{"formula": "ZrTi2Se6", "sg": "C2/m", "xc": "r2SCAN+rVV10", "conventional cell volume [Å³]": 431.8, "number of formula units Z": 2}
{"formula": "SnSi2Ge3", "sg": "Pmn21", "xc": "GGA-PBEsol", "unit cell volume (12 atoms) [Å³]": 282.0}
{"formula": "θ-Al2Cu", "sg": "I4/mcm", "xc": "GGA-PBEsol", "cell volume V (12 atoms) [Å³]": 173.7}
{"formula": "GaBAl3O8", "sg": "Cm", "xc": "GGA-PBEsol", "conventional cell volume [Å³]": 249.1, "number of formula units Z": 2}
{"formula": "PtSeS", "sg": "R3m", "xc": "r2SCAN+D4", "cell volume (hexagonal axes) [Å³]": 191.6, "number of atoms in the cell": 9, "volume per atom [Å³]": 21.29}
{"formula": "copper(I) fluoride (CuF)", "sg": "F-43m", "xc": "r²SCAN", "unit cell volume (Z = 4) [Å³]": 109.1}
{"formula": "Ru4Ir6Sb11Te9", "sg": "P1", "xc": "r2SCAN+rVV10", "unit-cell volume (30 atoms) [Å³]": 676.8}
{"formula": "TiNbSe4", "sg": "P2/m", "xc": "HSE06+D3(BJ)", "conventional cell volume [Å³]": 119.7, "number of formula units Z": 1}
{"formula": "Ni2Cu3", "sg": "C2/m", "xc": "EAM (force field)", "volume of the conventional unit cell (Z = 2) [Å³]": 114.5}
{"formula": "ordered Al0.25Ga0.75P", "sg": "P-43m", "xc": "PBE+D3(BJ)", "unit-cell volume (8 atoms) [Å³]": 164.1}
{"formula": "CSiO4", "sg": "F-43m", "xc": "PBE+U", "unit cell volume [Å³]": 330.7, "number of formula units Z": 4}
{"formula": "Zn5CdO6", "sg": "R32", "xc": "r²SCAN", "unit cell volume (hexagonal axes) [Å³]": 431.2, "number of formula units Z": 3}
{"formula": "Mg2Ta2O7", "sg": "C2/m", "xc": "HSE", "unit cell volume (Z = 2) [Å³]": 298.7}
{"formula": "La2AlO3N", "sg": "P4/nmm", "xc": "r²SCAN", "cell volume V [Å³]": 194.0, "number of atoms in the cell": 14}
{"formula": "RbK2TlI4", "sg": "P2/m", "xc": "WC", "volume of the unit cell [Å³]": 351.4, "number of atoms in the cell": 8}
{"formula": "ZnCdSeTe", "sg": "Pmm2", "xc": "r²SCAN", "unit cell volume [Å³]": 113.8, "number of formula units Z": 1}
{"formula": "silica (SiO2)", "sg": "C2", "xc": "r²SCAN", "volume of the unit cell [Å³]": 1850, "number of atoms in the cell": 120}
{"formula": "ordered Ti0.5Hf0.5Si", "sg": "Pmmm", "xc": "PW91", "unit cell volume (4 atoms) [Å³]": 64.89, "volume per atom [Å³]": 16.22}
{"formula": "YOsGe3", "sg": "I4mm", "xc": "MS2", "volume of the unit cell [Å³]": 189.7, "number of formula units Z": 2}
{"formula": "defect chalcopyrite zinc aluminum telluride", "xc": "PET-OMAD-S (machine-learned potential)", "conventional cell volume [Å³]": 417.8, "number of formula units Z": 2}
{"formula": "InPaO4", "sg": "C2/c", "xc": "r²SCAN", "cell volume (24 atoms) [Å³]": 309.1, "volume per atom [Å³]": 12.88}
{"formula": "CuGaSi2P4", "sg": "I-42m", "xc": "r2SCAN+rVV10", "volume of the conventional unit cell [Å³]": 291.8, "number of atoms in the cell": 16, "volume per atom [Å³]": 18.24}
{"formula": "Bi2AlSe2BrCl4", "sg": "P-1", "xc": "r2SCAN+rVV10", "unit-cell volume [Å³]": 554.2, "number of atoms in the cell": 20}
{"formula": "beta-cristobalite-type GeO2", "sg": "I-42d", "xc": "GGA-PBEsol", "remark": "doubtful: two programs disagree under PBEsol", "cell volume V (Z = 4) [Å³]": 193.4}
{"formula": "AuAg2Sb2", "sg": "Aea2", "xc": "PET-OMAD-S (machine-learned potential)", "volume of the unit cell [Å³]": 437.4, "number of formula units Z": 4}
{"formula": "ZrSeTe", "sg": "C2/m", "xc": "r2SCAN+D3(BJ)", "cell volume [Å³]": 341.5, "number of formula units Z": 4, "volume per atom [Å³]": 28.46}
{"formula": "Zr2Ru5FeB2", "sg": "P4/mbm", "xc": "GGA-PBE", "unit-cell volume [Å³]": 267.0, "number of formula units Z": 2}
{"formula": "Sc2SnS4", "sg": "R-3m", "xc": "rVV10", "volume of the unit cell (hexagonal axes, Z = 3) [Å³]": 526.3}
{"formula": "Te2As2Se", "sg": "R-3m", "xc": "rev-vdW-DF2", "unit cell volume (hexagonal axes, Z = 3) [Å³]": 399.0, "volume per atom [Å³]": 26.60}
{"formula": "CaHfSiO5", "sg": "C2/c", "xc": "r²SCAN", "unit cell volume [Å³]": 404.0, "number of atoms in the cell": 32}
{"formula": "CuHgSCl", "sg": "Pmc2_1", "xc": "r2SCAN+D4", "unit cell volume (Z = 4) [Å³]": 354.2}
{"formula": "Sc3O4Br", "sg": "P4/mmm", "xc": "HSE", "unit-cell volume (8 atoms) [Å³]": 116.6}